Simulation summary

Crystal	Space group	Method	Result
Li₂In₂TeSe₃	C2	HSE06 hybrid DFT	unit cell volume 446.7 Å³; number of formula units Z 2
GaAlNAs	P3m1	PET-OMat-S (machine-learned potential)	cell volume V (Z = 1) 68.19 Å³; volume per atom 17.05 Å³